DFT results

Formula, Space group, Functional, Result
Sc₂GaN, #166, r2SCAN, elastic stiffness C11 232 GPa; elastic stiffness C12 63.4 GPa; elastic stiffness C13 62.3 GPa; elastic stiffness C33 218 GPa; elastic stiffness C44 78.6 GPa; elastic stiffness C14 27.8 GPa
Bi₄Te₅S, #8, r²SCAN+rVV10, elastic stiffness C46 9.2 GPa
Mg₄TiZn₅, #123, r2SCAN, elastic stiffness C11 96.2 GPa; elastic stiffness C12 45.9 GPa; elastic stiffness C13 60.6 GPa; elastic stiffness C33 72.3 GPa; elastic stiffness C44 57.4 GPa; elastic stiffness C66 58.6 GPa
MnRhTe, #216, r2SCAN, elastic stiffness C11 147 GPa; elastic stiffness C12 98.7 GPa; elastic stiffness C44 34.7 GPa
LaMgAuZn, F-43m, r2SCAN, elastic stiffness C11 95.8 GPa; elastic stiffness C12 52.6 GPa; elastic stiffness C44 14.3 GPa
ZrPtAl₅, #123, r2SCAN, elastic stiffness C11 239 GPa; elastic stiffness C12 44.5 GPa; elastic stiffness C13 80.0 GPa; elastic stiffness C33 219 GPa; elastic stiffness C44 62.3 GPa; elastic stiffness C66 58.0 GPa
SrRh2Ge2, I4/mmm, r2SCAN, elastic stiffness C11 194 GPa; elastic stiffness C12 77.7 GPa; elastic stiffness C13 56.1 GPa; elastic stiffness C33 99.9 GPa; elastic stiffness C44 62.4 GPa; elastic stiffness C66 87.9 GPa
NiMn₂Se₄, #12, r2SCAN, elastic stiffness C11 107 GPa; elastic stiffness C12 45.7 GPa; elastic stiffness C13 42.2 GPa; elastic stiffness C22 110 GPa; elastic stiffness C23 45.3 GPa; elastic stiffness C33 110 GPa